Formula	Symmetry	Functional	Result
Fe1 Sb1 V1	F-43m, cubic	r2SCAN meta-GGA	G 44 GPa
Gd1 Sn2 Zn1	P4/nmm, tetragonal	r2SCAN meta-GGA	G 35 GPa; E-modulus 89 GPa
K1 O8 P2 Sb1	R-3, rhombohedral	r2SCAN meta-GGA	G 29 GPa; E-modulus 66 GPa
L12 Pt3Sn	Pm-3m	DFT (PBE)	G 57 GPa; E-modulus 157 GPa